First-principles data

orthorhombic Ta₆NbW (space group Cmmm, No. 65) | DFT-r2SCAN | ħω_p 7.22 eV | rms Fermi velocity ⟨v_F²⟩^(1/2) 5.60 ×10⁵ m/s | ρ0 × λ 5.64 ×10⁻¹⁶ Ω m² | plasma frequency along the direction where it is lowest 6.69 eV | ωp,max 8.13 eV | ρ × λ (best axis) 4.46 ×10⁻¹⁶ Ω m²
tetragonal LiPN₂ (space group I4̄2d, No. 122), at T = 300 K | DFT-r2SCAN | κ_lat (a axis) 42 W/(m·K) | LTC along the b-axis 42 W/(m·K) | κL,c 47 W/(m·K)
monoclinic MoTe₂(001)/SiGe(110) interface | r2SCAN+rVV10 | shortest interfacial contact distance 2.65 Å | interface dipole potential -0.15 eV
orthorhombic MnRhAsO (space group Pmmn, No. 59), 90° spiral magnetic order | DFT (LDA) | maximum site-projected spin moment 2.856 Bohr magnetons